Simulation summary

aluminate sodalite Ca$_4$Al$_6$O$_{12}$S / HSE06 / high-frequency dielectric constant 2.58 / refractive index (RI) 1.61 / linear birefringence 0.000 / reflectivity below the band gap 0.054 / clamped-ion polarisability 30.2 Å³ per formula unit
TiP2Se6 (space group R3) / HSE06 / high-frequency dielectric constant 8.01 / refractive index (RI) 2.83 / linear birefringence 0.654 / reflectivity below the band gap 0.228 / clamped-ion polarisability 38.7 Å³ per formula unit